First-principles data

SevenNet-l3i5 (machine-learned potential) predicts that CaPtAuIn intermetallic [R3m] has a lowest Γ-point phonon frequency excluding acoustic modes (imaginary reported as negative) of 60.36 cm-1. r²SCAN gives Cu7Sn intermetallic [Fm-3m] a lowest Γ-point phonon frequency excluding acoustic modes (imaginary reported as negative) of 80.54 cm-1. GGA-PBEsol predicts that orthorhombic Cu3Ge (+1% biaxial strain in the (010) plane) has a lowest Γ-point phonon frequency excluding acoustic modes (imaginary reported as negative) of 100.8 cm-1. MACE-MPA-0 (machine-learned potential) gives Ti3WIr2 intermetallic [P4/mmm] a lowest Γ-point phonon frequency excluding acoustic modes (imaginary reported as negative) of 77.68 cm-1.